CoRuO$_2$(BO$_3$) (P2$_1$2$_1$2$_1$) by r2SCAN+U => unit cell volume 314.6 Å³, number of atoms in the cell 32